Simulation summary

* rhombohedral lithium calcium osmium oxide (LiCa$_{3}$OsO$_{6}$) (R-3c): optB86b-vdW unit-cell volume (hexagonal axes) 792.7 Å³, number of formula units Z 6
* LiTaRuSi (F-43m): GGA-PBEsol unit cell volume 214.4 Å³, number of atoms in the cell 16, volume per atom 13.40 Å³
* cubic Ni$_{2}$Au intermetallic (Fd-3m): AM05 unit cell volume 297.1 Å³, number of atoms in the cell 24, volume per atom 12.38 Å³
* MgNiFeRuO6 (R3): r²SCAN unit cell volume (hexagonal axes, 30 atoms) 304.2 Å³
* sulvanite-type Cu$_{3}$TaSe$_{4}$: GGA-PBEsol volume of the conventional unit cell (Z = 1) 175.1 Å³, volume per atom 21.89 Å³
* monoclinic SbSeCl (C2/m): r²SCAN+rVV10 cell volume V 337.4 Å³, number of atoms in the cell 12
* monoclinic zirconium vanadium carbide (Zr$_{2}$V$_{2}$C$_{3}$) (C2/m): PET-OMAD-S (machine-learned potential) cell volume 169.9 Å³, number of formula units Z 2, volume per atom 12.14 Å³
* trigonal ScSiSe$_{3}$ (P-31m): PET-OMAD-S+D3(BJ) (machine-learned potential) unit cell volume (Z = 2) 220.9 Å³, volume per atom 22.09 Å³